DFT results

Ba2CaPd3O6 (Fmmm), La_Ca; r²SCAN with HSE06 band edges (remark: further charges may be stable); (1+/0) defect level above the top of the valence band 1.96 eV; (1+/0) defect level below the bottom of the conduction band 1.10 eV